At the SevenNet-0+D3(BJ) (machine-learned potential) level, MgSc2GeO6 in #146 shows an elastic stiffness coefficient c44 of 82.13 GPa, a VRH Poisson's ratio of 0.293, a longitudinal sound velocity v_l (polycrystalline) of 7.865 km/s, a polycrystalline transverse sound velocity of 4.254 km/s and a Debye temperature Θ_D from the average sound velocity of 641.3 K.

According to MACE-MPA-0 (machine-learned potential), SrNiGa6 in P4/mmm (on the lattice of CaNiGa6) has an elastic stiffness coefficient c44 of 36.76 GPa, a VRH Poisson's ratio of 0.287, a longitudinal sound velocity v_l (polycrystalline) of 4.420 km/s, a polycrystalline transverse sound velocity of 2.415 km/s and a Debye temperature Θ_D from the average sound velocity of 303.2 K.

According to r²SCAN, dhcp La in P63/mmc has an elastic stiffness coefficient c44 of 11.1 GPa and an elastic stiffness coefficient c66 of 11.1 GPa.

According to PET-OMat-S (machine-learned potential), ZrGe2 in P6222 has an elastic stiffness coefficient c44 of 52.22 GPa, a VRH Poisson's ratio of 0.238, a longitudinal sound velocity v_l (polycrystalline) of 5.213 km/s, a polycrystalline transverse sound velocity of 3.058 km/s and a Debye temperature Θ_D from the average sound velocity of 382.0 K.

According to PET-OMat-S (machine-learned potential), RbCdSbCl6 in #149 has an elastic stiffness coefficient c44 of 5.11 GPa, a VRH Poisson's ratio of 0.332, a longitudinal sound velocity v_l (polycrystalline) of 2.629 km/s, a polycrystalline transverse sound velocity of 1.317 km/s and a Debye temperature Θ_D from the average sound velocity of 135.3 K.

According to Stillinger-Weber (force field), Cd4HgSe5 in #82 has an elastic stiffness coefficient c44 of 32.96 GPa, a VRH Poisson's ratio of 0.273, a longitudinal sound velocity v_l (polycrystalline) of 3.817 km/s, a polycrystalline transverse sound velocity of 2.133 km/s and a Debye temperature Θ_D from the average sound velocity of 233.4 K.

At the PET-OMAD-S (machine-learned potential) level, Al3GaPAs3 in R3m shows an elastic stiffness coefficient c44 of 32.13 GPa, a VRH Poisson's ratio of 0.273, a calculated Vickers hardness (empirical relation) of 5.619 GPa, a longitudinal sound velocity v_l (polycrystalline) of 5.598 km/s, a polycrystalline transverse sound velocity of 3.130 km/s and a Debye temperature Θ_D from the average sound velocity of 369.0 K.

According to LDA, body-centered cubic lithium has an elastic stiffness coefficient c44 of 11.38 GPa and a VRH Poisson's ratio of 0.370. Measurements on it find a C44 of 10.8 GPa (bcc, single crystal, 78 K, adiabatic) and a Poisson's ratio of 0.359 (bcc).

At the PET-MAD-S 1.6 (machine-learned potential) level, RbNaCd2P2 in P4mm shows an elastic stiffness coefficient c44 of 12.80 GPa, a VRH Poisson's ratio of 0.260, a longitudinal sound velocity v_l (polycrystalline) of 3.288 km/s, a polycrystalline transverse sound velocity of 1.871 km/s and a Debye temperature Θ_D from the average sound velocity of 209.1 K.

According to PET-OMat-S (machine-learned potential), HfNb2N in P4/nmm has an elastic stiffness coefficient c44 of 27.34 GPa, a VRH Poisson's ratio of 0.386, a longitudinal sound velocity v_l (polycrystalline) of 4.989 km/s, a polycrystalline transverse sound velocity of 2.151 km/s and a Debye temperature Θ_D from the average sound velocity of 291.5 K.

According to PET-OMAD-S+D3(BJ) (machine-learned potential), W2Mo2S7Se in P3m1 has an elastic stiffness coefficient c44 of 27.45 GPa and a VRH Poisson's ratio of 0.232.

At the MACE-MPA-0 (machine-learned potential) level, Sr2MgBN3 in P4/mmm shows an elastic stiffness coefficient c44 of 15.42 GPa, a VRH Poisson's ratio of 0.360, a longitudinal sound velocity v_l (polycrystalline) of 5.583 km/s, a polycrystalline transverse sound velocity of 2.611 km/s and a Debye temperature Θ_D from the average sound velocity of 346.4 K.

At the PET-OMat-S (machine-learned potential) level, MoNi6In in #123 shows an elastic stiffness coefficient c44 of 94.54 GPa, a VRH Poisson's ratio of 0.314, a longitudinal sound velocity v_l (polycrystalline) of 5.516 km/s, a polycrystalline transverse sound velocity of 2.873 km/s and a Debye temperature Θ_D from the average sound velocity of 413.5 K.

At the MACE-MPA-0 (machine-learned potential) level, CoAg7 in I4/mmm (remark: not the ground state) shows an elastic stiffness coefficient c44 of 44.21 GPa, a VRH Poisson's ratio of 0.353, a longitudinal sound velocity v_l (polycrystalline) of 3.605 km/s, a polycrystalline transverse sound velocity of 1.718 km/s and a Debye temperature Θ_D from the average sound velocity of 222.8 K.

According to SevenNet-l3i5 (machine-learned potential), Sr5LaMg2Ag4 in #139 has an elastic stiffness coefficient c44 of 15.33 GPa, a VRH Poisson's ratio of 0.296, a longitudinal sound velocity v_l (polycrystalline) of 3.186 km/s, a polycrystalline transverse sound velocity of 1.714 km/s and a Debye temperature Θ_D from the average sound velocity of 178.7 K.

At the PET-OMAD-S (machine-learned potential) level, Ti2NbAl3 in #164 shows an elastic stiffness coefficient c44 of 45.12 GPa, a VRH Poisson's ratio of 0.289, a longitudinal sound velocity v_l (polycrystalline) of 6.405 km/s, a polycrystalline transverse sound velocity of 3.490 km/s and a Debye temperature Θ_D from the average sound velocity of 459.0 K.

According to HSEsol, Re3Si in Fm-3m has an elastic stiffness coefficient c44 of 72.51 GPa, a VRH Poisson's ratio of 0.407, a longitudinal sound velocity v_l (polycrystalline) of 5.100 km/s, a polycrystalline transverse sound velocity of 2.021 km/s and a Debye temperature Θ_D from the average sound velocity of 285.1 K.

According to EAM (force field), MgPt5Al2 in #139 (remark: doubtful: it relaxed to a cell whose proportions differ from the given one's by over 8%) has an elastic stiffness coefficient c44 of 67.69 GPa, a VRH Poisson's ratio of 0.383, a longitudinal sound velocity v_l (polycrystalline) of 4.458 km/s, a polycrystalline transverse sound velocity of 1.944 km/s and a Debye temperature Θ_D from the average sound velocity of 263.1 K.

According to MACE-MPA-0 (machine-learned potential), Zr4Si2CN in #164 has an elastic stiffness coefficient c44 of 114.8 GPa, a VRH Poisson's ratio of 0.255, a longitudinal sound velocity v_l (polycrystalline) of 6.741 km/s, a polycrystalline transverse sound velocity of 3.868 km/s and a Debye temperature Θ_D from the average sound velocity of 508.5 K.

According to PET-OMAD-S (machine-learned potential), CaMg3C4N8 in R-3m has an elastic stiffness coefficient c44 of 6.52 GPa, a max. Γ phonon freq. (computed cell) of 2102 1/cm, a mixing energy relative to MgCN2 and CaCN2 in the R-3m structure of 16.70 meV/atom and a VRH Poisson's ratio of 0.373.

At the PET-OMat-S (machine-learned potential) level, BaYCa2Pt in P4/mmm shows an elastic stiffness coefficient c44 of 14.42 GPa, a VRH Poisson's ratio of 0.289, a longitudinal sound velocity v_l (polycrystalline) of 3.388 km/s, a polycrystalline transverse sound velocity of 1.845 km/s and a Debye temperature Θ_D from the average sound velocity of 183.3 K.

At the PET-OMat-S (machine-learned potential) level, MgRh2Zn2 in #127 shows an elastic stiffness coefficient c44 of 74.91 GPa, a VRH Poisson's ratio of 0.334, a longitudinal sound velocity v_l (polycrystalline) of 4.972 km/s, a polycrystalline transverse sound velocity of 2.481 km/s and a Debye temperature Θ_D from the average sound velocity of 335.6 K.

According to HSE06, NbVMo2 in #216 has an elastic stiffness coefficient c44 of 21.46 GPa, a VRH Poisson's ratio of 0.411, a longitudinal sound velocity v_l (polycrystalline) of 5.775 km/s, a polycrystalline transverse sound velocity of 2.241 km/s and a Debye temperature Θ_D from the average sound velocity of 304.9 K.

According to MACE-MPA-0 (machine-learned potential), SrMg2As2O8 in R-3 has an elastic stiffness coefficient c44 of 36.75 GPa, a VRH Poisson's ratio of 0.221, a longitudinal sound velocity v_l (polycrystalline) of 5.254 km/s, a polycrystalline transverse sound velocity of 3.143 km/s and a Debye temperature Θ_D from the average sound velocity of 444.6 K.

At the MACE-MPA-0 (machine-learned potential) level, CsCd2BO3BrCl in #146 shows an elastic stiffness coefficient c44 of 0.63 GPa, a VRH Poisson's ratio of 0.402, a longitudinal sound velocity v_l (polycrystalline) of 2.697 km/s, a polycrystalline transverse sound velocity of 1.090 km/s and a Debye temperature Θ_D from the average sound velocity of 119.7 K.

At the PET-OMat-S (machine-learned potential) level, Al4P2AsSb in #82 shows an elastic stiffness coefficient c44 of 50.89 GPa, a max. Γ phonon freq. (computed cell) of 408.0 1/cm, a VRH Poisson's ratio of 0.262, a calculated Vickers hardness (empirical relation) of 5.859 GPa, a longitudinal sound velocity v_l (polycrystalline) of 6.104 km/s and a polycrystalline transverse sound velocity of 3.466 km/s.

According to PET-OMAD-S+D3(BJ) (machine-learned potential), MgCd3Zn2S6 in #156 (on the lattice of MgCd3Zn2Se6) has an elastic stiffness coefficient c44 of 19.31 GPa, a VRH Poisson's ratio of 0.253, a longitudinal sound velocity v_l (polycrystalline) of 4.144 km/s, a polycrystalline transverse sound velocity of 2.382 km/s and a Debye temperature Θ_D from the average sound velocity of 269.3 K.

At the PET-OMat-S (machine-learned potential) level, CuTl3As2Se2 in #115 shows an elastic stiffness coefficient c44 of 26.22 GPa, a VRH Poisson's ratio of 0.310, a longitudinal sound velocity v_l (polycrystalline) of 3.124 km/s, a polycrystalline transverse sound velocity of 1.640 km/s and a Debye temperature Θ_D from the average sound velocity of 177.1 K.

At the r²SCAN level, UCuGa in #189 (remark: doubtful) shows an elastic stiffness coefficient c44 of 44.42 GPa, a VRH Poisson's ratio of 0.313, a longitudinal sound velocity v_l (polycrystalline) of 3.526 km/s, a polycrystalline transverse sound velocity of 1.841 km/s and a Debye temperature Θ_D from the average sound velocity of 232.2 K.

At the PET-OMAD-S (machine-learned potential) level, Ta2Nb2MoP5 in #187 (P-6m2 order with 20% unlike pairs) shows an elastic stiffness coefficient c44 of 178.1 GPa, a max. Γ phonon freq. (computed cell) of 405.4 1/cm, a ΔE relative to the P-6m2 ordered structure (13% unlike pairs) of -2.742 meV/atom, a VRH Poisson's ratio of 0.263, a longitudinal sound velocity v_l (polycrystalline) of 6.182 km/s and a polycrystalline transverse sound velocity of 3.506 km/s.

At the PET-OMat-S (machine-learned potential) level, Zr2GaN in R-3m shows an elastic stiffness coefficient c44 of 66.11 GPa, a VRH Poisson's ratio of 0.285, a longitudinal sound velocity v_l (polycrystalline) of 5.706 km/s, a polycrystalline transverse sound velocity of 3.129 km/s and a Debye temperature Θ_D from the average sound velocity of 410.3 K.

According to PET-MAD-S 1.6+D3(BJ) (machine-learned potential), Hg2STe in #122 has an elastic stiffness coefficient c44 of 20.03 GPa, a VRH Poisson's ratio of 0.388, a longitudinal sound velocity v_l (polycrystalline) of 2.891 km/s, a polycrystalline transverse sound velocity of 1.239 km/s and a Debye temperature Θ_D from the average sound velocity of 134.2 K.